Calculated properties

## Cs3NO4 in P-43m
DFT-r2SCAN results
magnetic moment: 0.00 μB/formula unit

## MgMnCu4Si2S8 in Pm
DD-r²SCANH results
remark: another spin order may be lower
total magnetic moment: 5.00 μB per formula unit

## strontium hafnium ruthenium oxide Sr2HfRuO6 in I4/m
DFT-r2SCAN results
net moment per formula unit: 2.0 μB

## double perovskite barium manganese tungstate
DFT-PBEsol results
remark: not the ground state
magnetic moment per formula unit: 4.92 μB

## Ba3CuAg in C2/m
r²SCAN+rVV10 results
net magnetic moment: 0.00 μB per formula unit

## Mn-Fe-Ni compound MnFe2Ni3 in C2/m
SOGGA results
remark: another spin order may be lower
magnetic moment: 10.44 μB/formula unit

## Na2LiBi in R3m
r²SCAN+rVV10 results
total spin moment: 0.00 μB per formula unit

## Re-Pt-Ni compound Re3Pt12Ni in P4/mmm
DFT-r2SCAN results
remark: another spin order may be lower
magnetic moment per formula unit: 6.90 μB

## Na-Tb-Tl compound Na3TbTl4 in R32
DFT-r2SCAN results
remark: 4f moments left out
net magnetic moment: 0.00 μB per formula unit

## KBaSb2O6 in Fm-3m
DFT-r2SCAN results
total spin moment: 0.00 μB/formula unit

## bismuth scandium telluride BiSc3Te2 in R-3m
r²SCAN+rVV10 results
net magnetic moment: 0.00 μB per formula unit

## double perovskite Ba2NiMoO6 in Fm-3m
PBE+U results
remark: other calculations of this phase find no net moment
net magnetic moment: 2.0 μB per formula unit

## sodium lithium niobium selenide NaLi2NbSe4 in C2
r²SCAN+rVV10 results
total magnetic moment: 0.00 μB/formula unit

## ThIrB in P213
DFT-r2SCAN results
net magnetic moment per formula unit: 0.00 μB

## Fe-Zn compound Fe3Zn in R-3m
DFT-r2SCAN results
remark: another spin order may be lower
net moment: 7.62 μB/formula unit

## Nb3Tc2 in I4/mmm
r²SCAN+rVV10 results
total magnetic moment: 0.00 μB per formula unit

## Fe-Co-Mn compound Fe3Co2Mn in P4/mmm
DFT-PBE results
remark: another spin order may be lower
net magnetic moment: 11.99 μB per formula unit

## calcium lanthanum iron oxide Ca2LaFe3O9 in P-3m1
DFT-r2SCAN results
remark: another spin order may be lower
total spin moment: 11.68 μB per formula unit

## Ti-Pd-Al compound TiPd3Al in Cmcm
DFT-r2SCAN results
net moment: 0.00 μB per formula unit

## Fe-Mn-Pd compound Fe2MnPd in Fm-3m
DFT (LDA) results
magnetic moment: 8.55 μB/formula unit

## CaThAsI3 in P2_1/m
r²SCAN+rVV10 results
magnetic moment: 0.00 μB/formula unit

## Lu2YO3(OH)Se in R-3m
optB86b-vdW results
magnetic moment: 0.00 μB/formula unit

## strontium nickel niobium oxide Sr2NiNbO6 in I4/m
DFT-r2SCAN results
remark: the magnetic order is undecided
net magnetic moment: 0.00 μB/formula unit

## potassium vanadium chloride K4VCl6 in P4/mnc
r²SCAN+U+rVV10 results
magnetic moment per formula unit: 0.00 μB

## Nd5SiTe5 in C2/m
DFT-r2SCAN results
remark: 4f moments left out
total magnetic moment per formula unit: 0.00 μB

## calcium aluminum vanadium oxide Ca2AlVO6 in Cc
DFT-r2SCAN results
total spin moment: 0.00 μB per formula unit

## magnesium molybdenum oxide Mg3MoO6 in R-3
DFT-r2SCAN results
magnetic moment: 0.00 μB per formula unit

## Li4Mn3Sn(PO4)4 in Pm
r²SCAN+U results
net moment: 5.00 μB per formula unit

## Ba6ScTaTc4O18 in P6_3mc
DFT-r2SCAN results
total magnetic moment per formula unit: 0.00 μB

## manganese zinc germanide MnZnGe in P4/nmm
DFT (LDA) results
remark: not the ground state
net moment: 2.00 μB/formula unit

## Dion–Jacobson layered perovskite rubidium calcium tantalate
DFT-HSE06 results
magnetic moment per formula unit: 0.00 μB

## rock-salt silver fluoride
DFT-r2SCAN results
net moment: 0.00 μB/formula unit